Simulation summary

C9H11Cu2N15 (P-1)
functional: HSE06
sizes of the largest moments within atomic spheres (Cu): 0.70 μB

AcPa3O8 (R-3m)
functional: HSE06
sizes of the largest moments within atomic spheres (Pa): 0.75 μB

NiTeO2 (R-3m)
functional: HSE06
sizes of the largest moments within atomic spheres (Ni): 1.70 μB

NiSi(BO3)2 (R-3)
functional: HSE06
sizes of the largest moments within atomic spheres (Ni): 1.75 μB